DFT results

According to hybrid DFT (HSE06), FeCoPt4Ni4 (space group P4mm) (remark: another spin order may be lower) has a net magnetic moment of 10.71 μB per formula unit.

At the r2SCAN+rVV10 level, KInAl2Se4 (space group No. 97) shows a net magnetic moment of 0.00 μB per formula unit.

According to DFT (r2SCAN), YScB4C2 (space group No. 71) has a net moment of 0.00 μB/formula unit.

At the DFT (r2SCAN) level, CsCr2Te4 (space group P2/m) (remark: the magnetic order is undecided) shows a net moment per formula unit of 5.58 μB.

At the r2SCANh level, cadmium tin diphosphide chalcopyrite shows a net moment per formula unit of 0.00 μB.

According to DFT (r2SCAN), KGaO2 (potassium metagallate) (space group No. 46) has a net magnetic moment of 0.00 μB per formula unit.

At the DFT (r2SCAN) level, hexagonal terbium trihydroxide (remark: 4f moments left out) shows a net magnetic moment of 0.00 μB per formula unit.

At the DFT (PBEsol) level, NbCo5 (space group No. 65) shows a magnetic moment of 4.69 μB per formula unit.

According to r2SCAN+rVV10, AgBi3 (space group No. 166) has a net moment of 0.00 μB/formula unit.

According to DFT (r2SCAN), Ti3Cr2N5 (space group No. 12) (remark: another spin order may be lower) has a net moment of 4.25 μB/formula unit.

At the DFT (PBEsol) level, CoRhAl2 (space group No. 123) shows a net magnetic moment of 0.23 μB per formula unit.

At the HSE06+D3 level, Cs6As2Se7 (space group No. 2) shows a magnetic moment per formula unit of 0.00 μB.

At the DFT (PBEsol) level, PbCrO4 (lead(II) chromate) (space group No. 65) (remark: another spin order may be lower) shows a net magnetisation per formula unit of 1.99 Bohr magnetons.

At the r2SCAN+rVV10 level, CrIr3 (space group No. 221) shows a magnetic moment of 1.37 μB per formula unit.

At the DFT (r2SCAN) level, kappa-Co3AlC (space group Pm-3m) shows a magnetic moment of 2.87 μB/formula unit.

At the DFT (PBEsol) level, Ti2CoIn (space group No. 216) (remark: another spin order may be lower) shows a net moment of 2.0 μB/formula unit.